Calculated properties

We ran r²SCAN+rVV10 on BaLa4Te5 in No. 12 and found that its wavelength of the reflectance dip is 510 nm and its reflectance at the local minimum of the reflection spectrum is 10 %.
When Se vacancy in zinc-blende ZnSe in F-43m is calculated with HSE06 (remark: at or just beyond a band edge in HSE06), the ε(-2/0) − E_v is 2.42 eV and the E_c − ε(-2/0) is 0.00 eV.